{"formula": "Zn4TeSe3", "sg": "P-43m, No. 215", "xc": "DFT-PBEsol", "cell volume V (8 atoms) [Å³]": 190.1}
{"formula": "ZrNbMn", "sg": "Imma", "xc": "SevenNet-0 (machine-learned potential)", "remark": "doubtful: it relaxed to a cell whose proportions differ from the given one's by over 8%", "cell volume V (12 atoms) [Å³]": 207.2}
{"formula": "cesium sodium yttrium chloride (Cs2NaYCl6)", "sg": "Fm-3m, No. 225", "xc": "DFT-r2SCAN", "cell volume V [Å³]": 1234, "number of formula units Z": 4, "volume per atom [Å³]": 30.84}
{"formula": "AcBi2", "sg": "P-1, No. 2", "xc": "r2SCAN+rVV10", "cell volume V (Z = 2) [Å³]": 213.9, "volume per atom [Å³]": 35.65}
{"formula": "lanthanum copper oxyselenide (LaCuOSe)", "sg": "P4/nmm, No. 129", "xc": "r2SCAN+D3(BJ)", "cell volume V [Å³]": 142.1, "number of formula units Z": 2}
{"formula": "AgAlS2", "sg": "P-4m2", "xc": "TM", "cell volume V (4 atoms) [Å³]": 83.33, "volume per atom [Å³]": 20.83}
{"formula": "antifluorite Mg2Sn", "sg": "Fm-3m", "xc": "DFT-r2SCAN", "cell volume V (12 atoms) [Å³]": 308.9, "volume per atom [Å³]": 25.74}
{"formula": "PbSi5C6", "sg": "P3m1, No. 156", "xc": "MACE-MPA-0 (machine-learned potential)", "cell volume V (Z = 1) [Å³]": 141.5}
{"formula": "LaAgCu", "sg": "P-6m2", "xc": "DFT-PBE", "cell volume V [Å³]": 69.71, "number of formula units Z": 1}
{"formula": "Nb2AgC", "sg": "P6_3/mmc, No. 194", "xc": "DFT-HSE06", "cell volume V [Å³]": 121.0, "number of atoms in the cell": 8, "volume per atom [Å³]": 15.12}
{"formula": "AgAsSe3", "sg": "C2, No. 5", "xc": "r2SCAN+rVV10", "cell volume V (Z = 4) [Å³]": 544.0}
{"formula": "BiSbSeTe2", "sg": "P2/m, No. 10", "xc": "r2SCAN+D3(BJ)", "cell volume V [Å³]": 321.7, "number of atoms in the cell": 10, "volume per atom [Å³]": 32.17}